{"formula": "Sr3Ag", "sg": "Cmcm, no. 63", "xc": "DFT (r2SCAN)", "hull distance [meV/atom]": 6, "E_coh [eV per atom]": 2.21, "N(E_F) [per eV per atom]": 1.03, "unenhanced Sommerfeld coefficient γ [mJ/(mol K²)]": 9.72, "crystal density [g cm⁻³]": 3.56}
{"formula": "CuPaSe3", "sg": "Cmcm, no. 63", "xc": "DFT (r2SCAN)", "hull distance [meV/atom]": 0.0, "E_coh [eV per atom]": 4.70, "N(E_F) [per eV per atom]": 0.06, "unenhanced Sommerfeld coefficient γ [mJ/(mol K²)]": 0.70, "crystal density [g cm⁻³]": 7.62, "E_form (SOC) [eV per atom]": -1.142}
{"formula": "Ti3V2B6", "sg": "Cmmm, no. 65", "xc": "DFT (r2SCAN)", "hull distance [meV/atom]": 11, "E_coh [eV per atom]": 6.46, "N(E_F) [per eV per atom]": 0.40, "unenhanced Sommerfeld coefficient γ [mJ/(mol K²)]": 10.3, "crystal density [g cm⁻³]": 4.98}
{"formula": "V3MnPd12", "sg": "P4/mmm", "xc": "DFT (r2SCAN)", "hull distance [meV/atom]": 8, "E_coh [eV per atom]": 4.45, "N(E_F) [per eV per atom]": 0.63, "unenhanced Sommerfeld coefficient γ [mJ/(mol K²)]": 23.8, "crystal density [g cm⁻³]": 10.51}
{"formula": "Ti3Fe2Ni", "sg": "P4/mmm, no. 123", "xc": "DFT (r2SCAN)", "hull distance [meV/atom]": 15, "E_coh [eV per atom]": 4.94, "N(E_F) [per eV per atom]": 0.62, "unenhanced Sommerfeld coefficient γ [mJ/(mol K²)]": 8.76, "crystal density [g cm⁻³]": 6.54}
{"formula": "Mn2Zn", "sg": "I4/mmm, no. 139", "xc": "DFT (r2SCAN)", "hull distance [meV/atom]": 0.0, "E_coh [eV per atom]": 2.74, "N(E_F) [per eV per atom]": 0.63, "unenhanced Sommerfeld coefficient γ [mJ/(mol K²)]": 4.44, "crystal density [g cm⁻³]": 6.80}
{"formula": "EuOs2P2", "sg": "I4/mmm, no. 139", "xc": "DFT (r2SCAN)", "hull distance [meV/atom]": 8, "E_coh [eV per atom]": 5.83, "N(E_F) [per eV per atom]": 0.47, "unenhanced Sommerfeld coefficient γ [mJ/(mol K²)]": 5.50, "crystal density [g cm⁻³]": 11.18, "E_form (SOC) [eV per atom]": -0.767}
{"formula": "FePt12In3", "sg": "P4/mmm", "xc": "DFT (r2SCAN)", "hull distance [meV/atom]": 0.0, "E_coh [eV per atom]": 5.40, "N(E_F) [per eV per atom]": 0.73, "unenhanced Sommerfeld coefficient γ [mJ/(mol K²)]": 27.4, "crystal density [g cm⁻³]": 18, "E_form (SOC) [eV per atom]": -0.369}
{"formula": "La8As3SeS4", "sg": "R-3m, no. 166", "xc": "r2SCAN+rVV10", "hull distance [meV/atom]": 4, "E_coh [eV per atom]": 5.86, "N(E_F) [per eV per atom]": 0.34, "unenhanced Sommerfeld coefficient γ [mJ/(mol K²)]": 13.0, "crystal density [g cm⁻³]": 5.90}
{"formula": "In2SnBi2", "sg": "C2/m, no. 12", "xc": "r2SCAN+rVV10", "hull distance [meV/atom]": 124, "E_coh [eV per atom]": 2.68, "N(E_F) [per eV per atom]": 0.42, "unenhanced Sommerfeld coefficient γ [mJ/(mol K²)]": 4.95, "crystal density [g cm⁻³]": 8.74, "E_form (SOC) [eV per atom]": 0.096}
{"formula": "Nb2NiSe2S4", "sg": "C2/m, no. 12", "xc": "r2SCAN+rVV10", "hull distance [meV/atom]": 48, "E_coh [eV per atom]": 4.91, "N(E_F) [per eV per atom]": 0.20, "unenhanced Sommerfeld coefficient γ [mJ/(mol K²)]": 4.23, "crystal density [g cm⁻³]": 4.84}
{"formula": "LaMnRuSi2", "sg": "I-4m2, no. 119", "xc": "DFT (r2SCAN)", "hull distance [meV/atom]": 14, "E_coh [eV per atom]": 5.33, "N(E_F) [per eV per atom]": 0.29, "unenhanced Sommerfeld coefficient γ [mJ/(mol K²)]": 3.45, "crystal density [g cm⁻³]": 6.57}
{"formula": "Ta3CoN", "sg": "P-1, no. 2", "xc": "DFT (r2SCAN)", "hull distance [meV/atom]": 57, "E_coh [eV per atom]": 7.35, "N(E_F) [per eV per atom]": 0.67, "unenhanced Sommerfeld coefficient γ [mJ/(mol K²)]": 7.90, "crystal density [g cm⁻³]": 15.04, "E_form (SOC) [eV per atom]": -0.675}
{"formula": "BaPdAgSb2", "sg": "I-4m2, no. 119", "xc": "r2SCAN+rVV10", "hull distance [meV/atom]": 64, "E_coh [eV per atom]": 3.79, "N(E_F) [per eV per atom]": 0.28, "unenhanced Sommerfeld coefficient γ [mJ/(mol K²)]": 3.25, "crystal density [g cm⁻³]": 7.72, "E_form (SOC) [eV per atom]": -0.696}
{"formula": "LaCu3Ni4O12", "sg": "Im-3", "xc": "r2SCAN+U", "hull distance [meV/atom]": 25, "N(E_F) [per eV per atom]": 0.18, "unenhanced Sommerfeld coefficient γ [mJ/(mol K²)]": 8.4, "crystal density [g cm⁻³]": 6.58}
{"formula": "Ca2Pt4AgGe3", "sg": "P-4m2, no. 115", "xc": "DFT (r2SCAN)", "hull distance [meV/atom]": 52, "E_coh [eV per atom]": 4.88, "N(E_F) [per eV per atom]": 0.49, "unenhanced Sommerfeld coefficient γ [mJ/(mol K²)]": 11.7, "crystal density [g cm⁻³]": 10.35, "E_form (SOC) [eV per atom]": -0.711}